[r2SCAN+rVV10] ZnCdSe2 (P3m1): cell volume (4 atoms) = 101.3 Å³
[PET-OMAD-S (machine-learned potential)] Cu4Y2As5 (I4/mmm): unit cell volume = 378.5 Å³, number of formula units Z = 2
[PET-OMat-S (machine-learned potential)] In2GaBN4 (P3m1): unit-cell volume = 99.66 Å³, number of atoms in the cell = 8
[r²SCAN] K2SrCdSb2 (Pmc21): unit cell volume = 406.4 Å³, number of atoms in the cell = 12
[optB88-vdW] TlAsSe2 (P21/c): cell volume V (64 atoms) = 1822 Å³
[LDA] Ag3HgSe2 (R32): conventional cell volume (hexagonal axes, 18 atoms) = 375.8 Å³
[PBEsol] ZrNbNi2Si4 (P4mm): unit cell volume (8 atoms) = 113.3 Å³
[PBEsol] Mg2SeS (Fmm2): volume of the conventional unit cell = 978.4 Å³, number of formula units Z = 8
[HISS] Cr5B3 (I4/mcm): unit-cell volume = 279.3 Å³, number of atoms in the cell = 32
[PBEsol] Al4Ti2Y (I4/mmm): volume of the conventional unit cell (Z = 2) = 251.7 Å³
[r²SCAN] L21 MnFe2Ge: volume of the unit cell = 194.1 Å³, number of atoms in the cell = 16
[r2SCAN+U] Nb2SrO6 (Amm2): volume of the conventional unit cell (Z = 2) = 248.8 Å³
[r²SCAN] LiNbO3-type PbZnO3: unit-cell volume (hexagonal axes) = 368.7 Å³, number of formula units Z = 6
[optB88-vdW] SbOBr (P4/nmm): conventional cell volume = 124.4 Å³, number of atoms in the cell = 6
[HSE06] Ta4CaO11 (P6322): volume of the conventional unit cell = 408.6 Å³, number of formula units Z = 2
[HSE06] NbAg3O4 (I-42m): cell volume = 267.3 Å³, number of atoms in the cell = 16
[HSE06] C53O (R3m): volume of the conventional unit cell (hexagonal axes) = 912.1 Å³, number of formula units Z = 3
[TM] Zr2PbO2 (I4/mmm): cell volume V = 161.9 Å³, number of formula units Z = 2
[HSE06] AlGa2PSb2 (P3m1): volume of the conventional unit cell = 156.9 Å³, number of formula units Z = 1
[r²SCAN] BiAgBaSe3 (P21/m): volume of the conventional unit cell (Z = 2) = 351.4 Å³
[r²SCAN] UThSb2S2 (P4/nmm): unit cell volume (12 atoms) = 301.0 Å³, volume per atom = 25.08 Å³
[PBEsol] Hf2Nb2Mo2C5 (Cm): conventional cell volume = 263.9 Å³, number of atoms in the cell = 22
[rSCAN] Ni2RuScO6 (R3) (remark: not the ground state; doubtful): conventional cell volume (hexagonal axes, Z = 3) = 311.4 Å³
[Stillinger-Weber (force field)] ZnCd3S3Se (Imm2): unit cell volume = 775.7 Å³, number of formula units Z = 4
[B3LYP] NaCsH2 (R3m): unit cell volume (hexagonal axes) = 278.2 Å³, number of formula units Z = 3, volume per atom = 23.19 Å³
[SevenNet-l3i5 (machine-learned potential)] Al2BiLaO6 (I-42m): cell volume = 221.2 Å³, number of formula units Z = 2
[PBEsol] Sr3TaNb2O9 (P-3m1): volume of the unit cell (Z = 1) = 194.8 Å³
[optB88-vdW] SnInTe (R-3m): volume of the unit cell (hexagonal axes) = 668.1 Å³, number of atoms in the cell = 18
[PET-OMat-S (machine-learned potential)] Ni4Ru (Immm): unit cell volume = 114.1 Å³, number of atoms in the cell = 10
[BLYP] TlIrNbLi (F-43m): unit cell volume = 277.8 Å³, number of formula units Z = 4
[r²SCAN] ScAl3N4 (P3m1): cell volume = 90.92 Å³, number of formula units Z = 1
[vdW-DF2] Ag4Zr2Se3S3 (Cm): volume of the unit cell (24 atoms) = 644.7 Å³